[r2SCAN+rVV10] GaBiS₃ (Pcca): cell volume = 485.2 Å³, number of formula units Z = 4
[HSE06] Cu₅Mn (Cmmm): volume of the conventional unit cell = 152.9 Å³, number of formula units Z = 2
[r2SCAN] AlRh₄Ti₂Ge (P4/nmm): unit cell volume = 225.1 Å³, number of atoms in the cell = 16
[HSE06] InPd₃ (Pm3̄m): conventional cell volume = 64.34 Å³, number of atoms in the cell = 4, volume per atom = 16.09 Å³
[BLYP] marcasite iron ditelluride (Pnnm): unit-cell volume = 138.7 Å³, number of formula units Z = 2
[PET-OMAD-S (machine-learned potential)] bct tin (I4/mmm): volume of the conventional unit cell (2 atoms) = 52.39 Å³, volume per atom = 26.19 Å³
[PET-OMat-S (machine-learned potential)] Ni₂Mo₃ (C2/m): cell volume V (10 atoms) = 137.1 Å³
[sX-LDA] SbSe (P-3m1): volume of the unit cell (Z = 6) = 313.5 Å³, volume per atom = 26.13 Å³
[r2SCAN+rVV10] NaCl-type tin arsenide: cell volume (Z = 4) = 188.2 Å³, volume per atom = 23.52 Å³
[r2SCAN+rVV10] CuSrSbOSe₂ (P2₁/m): unit cell volume (12 atoms) = 249.6 Å³
[HSE06] cubic perovskite CaNbO3 (Pm-3m): cell volume V = 63.21 Å³, number of formula units Z = 1
[r2SCAN] CaYMgTaO6 (Pc): unit cell volume (Z = 2) = 235.2 Å³, volume per atom = 11.76 Å³